With HSE, we obtain for TiCuZnIn (F-43m) a volume of the unit cell of 254.3 Å³ and a number of formula units Z of 4.